monoclinic RbPSe₂F₂ [C2/c] by r2SCAN+rVV10 → conventional cell volume 611.3 Å³, number of atoms in the cell 24
tetragonal NiTi [I4/mmm] by PET-OMat-S (machine-learned potential) → cell volume V (Z = 16) 433.3 Å³